{"formula": "tetragonal Cs2HgF4", "sg": "I4/mmm, tetragonal", "xc": "PBE+D3(BJ)", "conventional cell volume [Å³]": 314.7, "number of atoms in the cell": 14}
{"formula": "orthorhombic NaCoF4", "sg": "Fdd2, orthorhombic", "xc": "r2SCAN+U", "unit-cell volume [Å³]": 585.6, "number of formula units Z": 8}
{"formula": "orthorhombic Cs2TlScS4", "sg": "Fddd, orthorhombic", "xc": "r2SCAN+rVV10", "cell volume [Å³]": 2159, "number of formula units Z": 8, "volume per atom [Å³]": 33.73}
{"formula": "monoclinic Sr2Mg2P3", "sg": "C2/m, monoclinic", "xc": "DFT-r2SCAN", "unit-cell volume (28 atoms) [Å³]": 674.0}
{"formula": "rhombohedral Hf4InGaC2", "sg": "R-3m, rhombohedral", "xc": "DFT-HSE06", "unit cell volume (hexagonal axes) [Å³]": 406.7, "number of formula units Z": 3}
{"formula": "orthorhombic SrTa2O6", "sg": "Pnma, orthorhombic", "xc": "DFT-r2SCAN", "unit cell volume [Å³]": 474.5, "number of atoms in the cell": 36}
{"formula": "cubic BaTiO3", "xc": "WC", "unit cell volume (5 atoms) [Å³]": 63.16, "volume per atom [Å³]": 12.63}
{"formula": "NiAl", "sg": "Pmmn", "xc": "DFT (LDA)", "cell volume V [Å³]": 47.39, "number of formula units Z": 2}